{"formula": "rhombohedral dibismuth tritelluride", "case": "holes", "xc": "r2SCAN with spin–orbit coupling", "remark": "The undoped crystal's own electrons and holes change the coefficient by 10 μV/K or more up to 10¹⁹ per cm³ at 300 K, up to 10²⁰ at 600 K and up to 10²⁰ at 900 K, and the second set's often at heavier doping and lower temperature too. Those values hang on the gap, and on giving electrons and holes the same relaxation time. r2SCAN usually makes a gap too narrow. HSE06 gives these bands a gap of 0.09 eV", "thermopower S with 1e+18 carriers/cm³ at 300 K [uV/K]": 88, "thermopower S with 1e+19 carriers/cm³ at 300 K [uV/K]": 226, "thermopower S with 1e+20 carriers/cm³ at 300 K [uV/K]": 112, "thermopower S with 1e+21 carriers/cm³ at 300 K [uV/K]": 37}
{"formula": "hexagonal indium zinc sulfide", "sg": "P63mc", "xc": "r2SCAN and r2SCAN+rVV10", "highest polar LO phonon frequency [1/cm]": 384}
{"formula": "intermetallic Ni4CuIn", "sg": "F-43m", "xc": "DFT-r2SCAN", "G-modulus [GPa]": 58.7, "Young's modulus [GPa]": 158, "Poisson's coefficient ν": 0.34, "theoretical density [g/cm³]": 9.21, "bulk modulus of elasticity [GPa]": 169, "universal anisotropy": 0.09}
{"formula": "iron arsenide (Fe5As)", "sg": "Cmmm", "xc": "DFT-r2SCAN", "μ0M [T]": 2.12, "DOS spin polarization at EF [%]": -45}
{"formula": "K2TiGeS5", "sg": "Cmc21", "xc": "r2SCAN+rVV10", "computed minimum direct band gap [eV]": 1.28}
{"formula": "C12H9F6N4P", "sg": "P21", "xc": "r2SCAN+rVV10", "ΔEf [eV atom⁻¹]": -0.59}
{"formula": "rubidium potassium palladium fluoride (RbK2PdF5)", "sg": "P4/mbm", "xc": "DFT-r2SCAN", "bulk elastic modulus [GPa]": 31}
{"formula": "CsRbAsH", "sg": "Cm", "xc": "DFT-HSE06", "computed minimum direct band gap [eV]": 1.91, "bandgap calculated with spin–orbit coupling (SOC) [eV]": 1.68}